Iron in an interstitial position in amorphous Si-N-O (40 at.% N and 20 at.% O, balance Si) (mean over sites) was studied in HSE06 (remark: this method failed its lab check in oxides; a learned potential made the glass), where its effective Hubbard correlation energy U of the defect in the +1 charge state equals 0.81 eV.